ScGaAl2N4 (Pm) | PET-OMat-S (machine-learned potential) | conventional cell volume (8 atoms) 94.67 Å³
Mg4Sc5Rh (P4/mmm) | r2SCAN+rVV10 | unit cell volume 219.2 Å³ | number of atoms in the cell 10
CaPtNpO6 (P-31c) | DFT-r2SCAN | volume of the conventional unit cell (Z = 2) 248.6 Å³ | volume per atom 13.81 Å³
Ag8Zr (I4/mmm) | DFT-r2SCAN | volume of the unit cell (18 atoms) 322.0 Å³
AuC2N3 (Cmcm) | PET-OMAD-S+D3(BJ) (machine-learned potential) | cell volume V 311.0 Å³ | number of atoms in the cell 24
lanthanum indium oxide (LaInO3) (Imma) | SevenNet-0+D3(BJ) (machine-learned potential) | unit-cell volume 285.8 Å³ | number of atoms in the cell 20 | volume per atom 14.29 Å³
LiPt2Sn (Fm-3m) | DFT-r2SCAN | unit-cell volume (16 atoms) 250.1 Å³
Ba2MgAgAu4Zn4 (C2/m) | r2SCAN+rVV10 | unit cell volume 524.8 Å³ | number of atoms in the cell 24 | volume per atom 21.87 Å³
SnO2 (P6222) | MS2 | unit-cell volume (9 atoms) 204.4 Å³
LiSe (P63/mmc) | DFT-HSE06 | unit cell volume (8 atoms) 154.2 Å³
MoAlB MAB phase | DFT-r2SCAN | volume of the unit cell 138.6 Å³ | number of formula units Z 4 | volume per atom 11.55 Å³
CdZn2S3 (Imm2) | DFT-PBEsol | volume of the unit cell (12 atoms) 250.5 Å³